First-principles data

PBE predicts that UCoC2 (P4/nmm) has a total magnetic moment of 0.00 μB/formula unit.

LDA gives Zn2CrS4 (Fmm2, No. 42) (remark: another spin order may be lower) a total magnetic moment of 2.00 μB/formula unit.

r2SCAN predicts that SrTiF6 (R-3, No. 148) has a total magnetic moment of 0.00 μB/formula unit.

PBEsol predicts that D03 Mn3Ga (remark: not the ground state) has a total magnetic moment of 2.91 μB/formula unit.

r2SCAN predicts that TlThF5 (P21/c, No. 14) has a total magnetic moment of 0.00 μB/formula unit.

r2SCAN+rVV10 gives AsTe3 (R-3m, No. 166) a total magnetic moment of 0.00 μB/formula unit.

r2SCAN predicts that K2NaIrF6 (Fm-3m, No. 225) has a total magnetic moment of 0.00 μB/formula unit.

r2SCAN gives Cs2Sn2Ge2O7 (P-3m1, No. 164) a total magnetic moment of 0.00 μB/formula unit.